Computed values

We ran DFT (PBEsol) on La2ScInO [P4/mmm] and found that its unit cell volume (5 atoms) is 113.8 Å³.
We ran r2SCAN+rVV10 on Ba2Pd3As2 [P21/c] and found that its unit cell volume is 350.3 Å³, its number of atoms in the cell is 14 and its volume per atom is 25.02 Å³.